{"formula": "Ce₂NiRh₃", "sg": "R3̄m, #166", "xc": "r2SCAN+rVV10", "volume of the unit cell (hexagonal axes, Z = 3) [Å³]": 301.5, "volume per atom [Å³]": 16.75}
{"formula": "Ni₈AlAs₂", "sg": "Immm, #71", "xc": "r2SCAN meta-GGA", "volume of the unit cell [Å³]": 255.4, "number of formula units Z": 2, "volume per atom [Å³]": 11.61}
{"formula": "Pt₂Si₃", "sg": "P6₃/mmc, #194", "xc": "DFT (PBE)", "volume of the unit cell [Å³]": 162.6, "number of formula units Z": 2}
{"formula": "SnWMoS6", "sg": "Cm", "xc": "SCAN+rVV10", "volume of the unit cell (18 atoms) [Å³]": 355.0, "volume per atom [Å³]": 19.72}
{"formula": "Ag₂Cu₇", "sg": "I4/mmm, #139", "xc": "MACE-MPA-0 (machine-learned potential)", "volume of the unit cell (Z = 2) [Å³]": 241.3}
{"formula": "Ru₂Si", "sg": "Fm3̄m, #225", "xc": "DFT (PBEsol)", "volume of the unit cell [Å³]": 172.7, "number of formula units Z": 4}
{"formula": "Sc₂AuAl₄Ge₂", "sg": "I4/mmm, #139", "xc": "PET-OMat-S (machine-learned potential)", "volume of the unit cell (Z = 2) [Å³]": 334.1}
{"formula": "Ti₃Rh₂In₃", "sg": "P6̄2m, #189", "xc": "r2SCAN meta-GGA", "volume of the unit cell (Z = 1) [Å³]": 140.8}
{"formula": "CaGeSi", "sg": "R3m, #160", "xc": "r2SCAN meta-GGA", "volume of the unit cell (hexagonal axes) [Å³]": 208.0, "number of atoms in the cell": 9}
{"formula": "CsRbAu₂Br₂F₄", "sg": "Cm, #8", "xc": "PET-MAD-S 1.6 (machine-learned potential)", "volume of the unit cell [Å³]": 538.8, "number of formula units Z": 2, "volume per atom [Å³]": 26.94}
{"formula": "SiPN₃", "sg": "Pna2₁, #33", "xc": "r2SCAN meta-GGA", "volume of the unit cell (20 atoms) [Å³]": 223.8}
{"formula": "Mg₃Au₂Ag", "sg": "P4/mmm, #123", "xc": "r2SCAN+rVV10", "volume of the unit cell (Z = 1) [Å³]": 104.5}
{"formula": "GaSn2Bi", "sg": "I-42d", "xc": "r2SCAN+rVV10", "volume of the unit cell [Å³]": 534.1, "number of atoms in the cell": 16}
{"formula": "Cs₂GeClBr₃", "sg": "Immm, #71", "xc": "DFT (PBEsol)", "volume of the unit cell [Å³]": 505.2, "number of atoms in the cell": 14, "volume per atom [Å³]": 36.09}
{"formula": "Zr4CuNi", "sg": "I422", "xc": "MACE-MPA-0 (machine-learned potential)", "volume of the unit cell (12 atoms) [Å³]": 228.2}
{"formula": "Fe2VO5", "sg": "C2/c", "xc": "r2SCAN+U", "volume of the unit cell (Z = 4) [Å³]": 328.6}